DFT results

Calculations on orthorhombic holmium(III) selenide (Fddd, orthorhombic) with r²SCAN+rVV10 yield a Ho rms displacement from equilibrium along a, ⟨u_a²⟩^(1/2), at 298 K of 0.094 Å, a square root of the b-axis mean-square displacement of Ho at 298 K of 0.090 Å, a r.m.s. amplitude of thermal vibration of Ho along the c-axis at T = 298 K of 0.089 Å, a Se rms displacement from equilibrium along a, ⟨u_a²⟩^(1/2), at 298 K of 0.094 Å, a square root of the b-axis mean-square displacement of Se at 298 K of 0.091 Å and a r.m.s. amplitude of thermal vibration of Se along the c-axis at T = 298 K of 0.093 Å.
With hybrid DFT (HSE06), we obtain for orthorhombic calcium orthostannate (Pbam, orthorhombic) an electronic contribution to the dielectric constant of 3.48, a frequency of the lowest Γ-point optical mode of 107 cm⁻¹ and a highest zone-centre phonon wavenumber with the longitudinal-optical (LO) correction of 664 cm⁻¹.
With HSE06 with spin-orbit coupling, we obtain for KNaSrHgSbAs (Pmc21) a fraction of the CBM spin texture along a single axis (HSE06) of 77 %, a HSE06 spin-splitting energy ΔE at the CBM of 20 meV, a HSE06+SOC band gap of 0.54 eV, a single-axis spin fraction at the valence band edge in HSE06 of 98 %, a valence-band-edge spin splitting calculated with HSE06 of 30 meV and a Rashba parameter at the valence band maximum (HSE06) of 1.27 eV Å.
Calculations on tetragonal LaNi₂Si₃ (I4/mmm, tetragonal) with DFT (r2SCAN) yield a DOS(EF) of 0.51 per eV per atom.